First-principles data

## rhombohedral Fe₂LuO₄ (R3̄m, rhombohedral)
optB86b-vdW results
unit cell volume (hexagonal axes): 252.4 Å³
number of formula units Z: 3
volume per atom: 12.02 Å³